DFT results

r2SCAN+SOC gives the Pd-Hg-Zn compound PdHg₂Zn₂ (R3̄m, No. 166) a cell volume (hexagonal axes, Z = 3) of 254.2 Å³.

r2SCAN predicts that MgPdAs (magnesium palladium arsenide) (F4̄3m, No. 216) has a unit-cell volume (Z = 4) of 220.0 Å³.

r2SCAN+rVV10 predicts that Er2MgTe4 (Fd-3m) has a volume of the conventional unit cell of 1901 Å³ and a number of formula units Z of 8.

r2SCAN+rVV10 predicts that GaSnS₃Cl (R3̄, No. 148) has a conventional cell volume (hexagonal axes) of 908.3 Å³ and a number of formula units Z of 6.

PBEsol predicts that Zn₃Se₂Te (P3m1, No. 156) has a cell volume (6 atoms) of 145.3 Å³ and a volume per atom of 24.21 Å³.

PET-OMAD-S (machine-learned potential) gives the Au-Li-Cu compound AuLiCu₂ (P4/mmm, No. 123) a conventional cell volume (4 atoms) of 51.23 Å³.

PBE+U gives SrMn₄AlO₇ (strontium manganese aluminum oxide) (Cmc2₁, No. 36) a conventional cell volume (Z = 4) of 696.8 Å³.

PBE predicts that FeCoPdNi (Pmmm) has a volume of the unit cell (4 atoms) of 49.43 Å³.